First-principles data

Calculations on hole carriers in Sc2Te3 (No. 11) with r2SCAN + SOC (remark: The undoped crystal's own electrons and holes change the coefficient by 10 μV/K or more up to 10¹⁸ per cm³ at 300 K, up to 10¹⁹ at 600 K and up to 10²⁰ at 900 K, and the second set's often at heavier doping and lower temperature too. Those values hang on the gap, and on giving electrons and holes the same relaxation time. r2SCAN usually makes a gap too narrow. HSE06 gives these bands a gap of 0.56 eV) yield a peak τ-scaled power factor σS²/τ at 300 K of 4.5 ×10¹⁰ W/(m K² s), a peak τ-scaled power factor σS²/τ at 600 K of 12 ×10¹⁰ W/(m K² s) and a peak τ-scaled power factor σS²/τ at 900 K of 20 ×10¹⁰ W/(m K² s).

With r2SCAN + SOC, we obtain for hole carriers in CdZnSeS (No. 156) a peak τ-scaled power factor σS²/τ at 300 K of 6.1 ×10¹⁰ W/(m K² s), a peak τ-scaled power factor σS²/τ at 600 K of 23 ×10¹⁰ W/(m K² s) and a peak τ-scaled power factor σS²/τ at 900 K of 45 ×10¹⁰ W/(m K² s).

With HSE06 + SOC, we obtain for electrons in Y(SeO4)F (C2/m) a maximum power factor divided by relaxation time at 300 K with a Seebeck coefficient magnitude of at least 100 μV/K of 4.7 ×10¹⁰ W/(m K² s).

With r2SCAN + SOC, we obtain for hole carriers in TiRuRhGa (No. 216) (remark: The undoped crystal's own electrons and holes change the coefficient by 10 μV/K or more up to 10²⁰ per cm³ at 300 K, up to 10²⁰ at 600 K and up to 10²⁰ at 900 K, and the second set's often at heavier doping and lower temperature too. Those values, of which some even have their sign reversed, hang on the overlap, and on giving electrons and holes the same relaxation time. HSE06 gives these bands a gap of 0.09 eV) a peak τ-scaled power factor σS²/τ at 300 K of 4.3 ×10¹⁰ W/(m K² s), a peak τ-scaled power factor σS²/τ at 600 K of 14 ×10¹⁰ W/(m K² s) and a peak τ-scaled power factor σS²/τ at 900 K of 25 ×10¹⁰ W/(m K² s).

With HSE06 + SOC, we obtain for electrons in AgTaS3 (Cmcm) a peak τ-scaled power factor σS²/τ at 300 K of 3.0 ×10¹⁰ W/(m K² s), a peak τ-scaled power factor σS²/τ at 600 K of 10 ×10¹⁰ W/(m K² s) and a peak τ-scaled power factor σS²/τ at 900 K of 19 ×10¹⁰ W/(m K² s).

With HSE06 + SOC, we obtain for holes in IrPTe (P213) a maximum power factor divided by relaxation time at 300 K with a Seebeck coefficient magnitude of at least 100 μV/K of 16 ×10¹⁰ W/(m K² s).

With HSE06 + SOC, we obtain for holes in rhombohedral Sb2Se3 (R-3m) a maximum power factor divided by relaxation time at 300 K with a Seebeck coefficient magnitude of at least 100 μV/K of 19 ×10¹⁰ W/(m K² s).

Calculations on electrons in AgAuIn2O4 (P-6m2) with HSE06 + SOC yield a peak τ-scaled power factor σS²/τ at 300 K of 2.6 ×10¹⁰ W/(m K² s), a peak τ-scaled power factor σS²/τ at 600 K of 7.0 ×10¹⁰ W/(m K² s) and a peak τ-scaled power factor σS²/τ at 900 K of 12 ×10¹⁰ W/(m K² s).

Calculations on electrons as charge carriers in BiCu2AlSe4 (No. 121) with HSE06 + SOC yield a maximum power factor divided by relaxation time at 600 K with a Seebeck coefficient magnitude of at least 100 μV/K of 11 ×10¹⁰ W/(m K² s).

Calculations on electrons in Cu2AlBS4 (I-4) with HSE06 + SOC yield a maximum power factor divided by relaxation time at 300 K with a Seebeck coefficient magnitude of at least 100 μV/K of 2.9 ×10¹⁰ W/(m K² s) and a maximum power factor divided by relaxation time at 600 K with a Seebeck coefficient magnitude of at least 100 μV/K of 25 ×10¹⁰ W/(m K² s).

Calculations on electrons in SrNb2V2O11 (Cm) with HSE06 + SOC yield a peak τ-scaled power factor σS²/τ at 300 K of 9.4 ×10¹⁰ W/(m K² s), a peak τ-scaled power factor σS²/τ at 600 K of 29 ×10¹⁰ W/(m K² s) and a peak τ-scaled power factor σS²/τ at 900 K of 42 ×10¹⁰ W/(m K² s).

Calculations on electrons in K2NiF4-type Rb2MgF4 (I4/mmm) with HSE06 + SOC yield a peak τ-scaled power factor σS²/τ at 300 K of 3.0 ×10¹⁰ W/(m K² s), a peak τ-scaled power factor σS²/τ at 600 K of 8.2 ×10¹⁰ W/(m K² s) and a peak τ-scaled power factor σS²/τ at 900 K of 15 ×10¹⁰ W/(m K² s).

With r2SCAN + SOC, we obtain for electrons in Cd2Ge2AsP3 (C2) a peak τ-scaled power factor σS²/τ at 300 K of 10 ×10¹⁰ W/(m K² s), a peak τ-scaled power factor σS²/τ at 600 K of 37 ×10¹⁰ W/(m K² s) and a peak τ-scaled power factor σS²/τ at 900 K of 69 ×10¹⁰ W/(m K² s).

Calculations on electrons as charge carriers in Mg6SeS5 (No. 12) with HSE06 + SOC yield a peak τ-scaled power factor σS²/τ at 300 K of 7.4 ×10¹⁰ W/(m K² s), a peak τ-scaled power factor σS²/τ at 600 K of 20 ×10¹⁰ W/(m K² s) and a peak τ-scaled power factor σS²/τ at 900 K of 38 ×10¹⁰ W/(m K² s).

Calculations on electrons in double perovskite Ba2YBiO6 (Fm-3m) with HSE06 + SOC yield a peak τ-scaled power factor σS²/τ at 300 K of 11 ×10¹⁰ W/(m K² s), a peak τ-scaled power factor σS²/τ at 600 K of 29 ×10¹⁰ W/(m K² s) and a peak τ-scaled power factor σS²/τ at 900 K of 48 ×10¹⁰ W/(m K² s).

Calculations on electrons as charge carriers in KAl2(PO4)2F·4H2O (No. 32) with HSE06 + SOC yield a peak τ-scaled power factor σS²/τ at 300 K of 3.1 ×10¹⁰ W/(m K² s), a peak τ-scaled power factor σS²/τ at 600 K of 8.5 ×10¹⁰ W/(m K² s) and a peak τ-scaled power factor σS²/τ at 900 K of 16 ×10¹⁰ W/(m K² s).

With r2SCAN + SOC, we obtain for electrons as charge carriers in SrCaSb (No. 139) (remark: The undoped crystal's own electrons and holes change the coefficient by 10 μV/K or more up to 10¹⁸ per cm³ at 300 K, up to 10¹⁹ at 600 K and up to 10²⁰ at 900 K, and the second set's often at heavier doping and lower temperature too. Those values hang on the gap, and on giving electrons and holes the same relaxation time. r2SCAN usually makes a gap too narrow) a peak τ-scaled power factor σS²/τ at 300 K of 16 ×10¹⁰ W/(m K² s), a peak τ-scaled power factor σS²/τ at 600 K of 36 ×10¹⁰ W/(m K² s) and a peak τ-scaled power factor σS²/τ at 900 K of 56 ×10¹⁰ W/(m K² s).

With HSE06 + SOC, we obtain for hole carriers in BaCa2O3 (No. 164) a peak τ-scaled power factor σS²/τ at 300 K of 18 ×10¹⁰ W/(m K² s), a peak τ-scaled power factor σS²/τ at 600 K of 47 ×10¹⁰ W/(m K² s) and a peak τ-scaled power factor σS²/τ at 900 K of 55 ×10¹⁰ W/(m K² s).

Calculations on electrons in Rb2KInF6 (I4/m) with r2SCAN + SOC yield a peak τ-scaled power factor σS²/τ at 300 K of 3.1 ×10¹⁰ W/(m K² s), a peak τ-scaled power factor σS²/τ at 600 K of 8.7 ×10¹⁰ W/(m K² s) and a peak τ-scaled power factor σS²/τ at 900 K of 15 ×10¹⁰ W/(m K² s).

Calculations on electrons in Li4SnS4 (Pnma) with r2SCAN + SOC yield a peak τ-scaled power factor σS²/τ at 300 K of 18 ×10¹⁰ W/(m K² s), a peak τ-scaled power factor σS²/τ at 600 K of 27 ×10¹⁰ W/(m K² s) and a peak τ-scaled power factor σS²/τ at 900 K of 32 ×10¹⁰ W/(m K² s).

With r2SCAN + SOC, we obtain for electrons as charge carriers in C5H4Cl2Cu3N3 (No. 11) (remark: The undoped crystal's own electrons and holes change the coefficient by 10 μV/K or more up to 10¹⁸ per cm³ at 600 K and up to 10¹⁹ at 900 K, and the second set's often at heavier doping and lower temperature too. Those values hang on the gap, and on giving electrons and holes the same relaxation time. r2SCAN usually makes a gap too narrow. HSE06 gives these bands a gap of 2.11 eV) a peak τ-scaled power factor σS²/τ at 300 K of 5.9 ×10¹⁰ W/(m K² s), a peak τ-scaled power factor σS²/τ at 600 K of 9.5 ×10¹⁰ W/(m K² s) and a peak τ-scaled power factor σS²/τ at 900 K of 11 ×10¹⁰ W/(m K² s).

With r2SCAN + SOC, we obtain for hole carriers in PbFCl-type LaSF a peak τ-scaled power factor σS²/τ at 300 K of 11 ×10¹⁰ W/(m K² s), a peak τ-scaled power factor σS²/τ at 600 K of 35 ×10¹⁰ W/(m K² s) and a peak τ-scaled power factor σS²/τ at 900 K of 61 ×10¹⁰ W/(m K² s).

With HSE06 + SOC, we obtain for hole carriers in tetradymite-type Bi2Te2Se a peak τ-scaled power factor σS²/τ at 300 K of 18 ×10¹⁰ W/(m K² s), a peak τ-scaled power factor σS²/τ at 600 K of 34 ×10¹⁰ W/(m K² s) and a peak τ-scaled power factor σS²/τ at 900 K of 55 ×10¹⁰ W/(m K² s).

Calculations on electrons as charge carriers in AgGaSnTe4 (No. 82) with HSE06 + SOC yield a peak τ-scaled power factor σS²/τ at 300 K of 5.7 ×10¹⁰ W/(m K² s), a peak τ-scaled power factor σS²/τ at 600 K of 18 ×10¹⁰ W/(m K² s) and a peak τ-scaled power factor σS²/τ at 900 K of 29 ×10¹⁰ W/(m K² s).

Calculations on hole carriers in Sr2NH (No. 166) with r2SCAN + SOC (remark: The holes are so heavy that they may hop rather than move in bands, which the calculation assumes) yield a peak τ-scaled power factor σS²/τ at 300 K of 18 ×10¹⁰ W/(m K² s), a peak τ-scaled power factor σS²/τ at 600 K of 22 ×10¹⁰ W/(m K² s) and a peak τ-scaled power factor σS²/τ at 900 K of 24 ×10¹⁰ W/(m K² s).

Calculations on holes in Ca2GaAlO5 (Ima2) with r2SCAN + SOC yield a peak τ-scaled power factor σS²/τ at 300 K of 8.2 ×10¹⁰ W/(m K² s), a peak τ-scaled power factor σS²/τ at 600 K of 16 ×10¹⁰ W/(m K² s) and a peak τ-scaled power factor σS²/τ at 900 K of 24 ×10¹⁰ W/(m K² s).

Calculations on hole carriers in ordered Mg0.75Zn0.25O (No. 47) with r2SCAN + SOC yield a peak τ-scaled power factor σS²/τ at 300 K of 14 ×10¹⁰ W/(m K² s), a peak τ-scaled power factor σS²/τ at 600 K of 39 ×10¹⁰ W/(m K² s) and a peak τ-scaled power factor σS²/τ at 900 K of 59 ×10¹⁰ W/(m K² s).

Calculations on electrons in BaCa2(CO3)2F2 (Cmcm) with r2SCAN + SOC yield a peak τ-scaled power factor σS²/τ at 300 K of 7.9 ×10¹⁰ W/(m K² s), a peak τ-scaled power factor σS²/τ at 600 K of 16 ×10¹⁰ W/(m K² s) and a peak τ-scaled power factor σS²/τ at 900 K of 23 ×10¹⁰ W/(m K² s).

With r2SCAN + SOC, we obtain for hole carriers in orthorhombic GeS (No. 62) a peak τ-scaled power factor σS²/τ at 300 K of 12 ×10¹⁰ W/(m K² s), a peak τ-scaled power factor σS²/τ at 600 K of 36 ×10¹⁰ W/(m K² s) and a peak τ-scaled power factor σS²/τ at 900 K of 60 ×10¹⁰ W/(m K² s).

With HSE06 + SOC, we obtain for hole carriers in ordered Sr3Sb0.5P1.5 (No. 11) a peak τ-scaled power factor σS²/τ at 300 K of 16 ×10¹⁰ W/(m K² s), a peak τ-scaled power factor σS²/τ at 600 K of 23 ×10¹⁰ W/(m K² s) and a peak τ-scaled power factor σS²/τ at 900 K of 26 ×10¹⁰ W/(m K² s).

With r2SCAN + SOC, we obtain for electrons as charge carriers in LiTaO2 (No. 194) a peak τ-scaled power factor σS²/τ at 300 K of 12 ×10¹⁰ W/(m K² s), a peak τ-scaled power factor σS²/τ at 600 K of 29 ×10¹⁰ W/(m K² s) and a peak τ-scaled power factor σS²/τ at 900 K of 43 ×10¹⁰ W/(m K² s).

With HSE06 + SOC, we obtain for electrons as charge carriers in BN (No. 194) a peak τ-scaled power factor σS²/τ at 300 K of 17 ×10¹⁰ W/(m K² s), a peak τ-scaled power factor σS²/τ at 600 K of 50 ×10¹⁰ W/(m K² s) and a peak τ-scaled power factor σS²/τ at 900 K of 91 ×10¹⁰ W/(m K² s).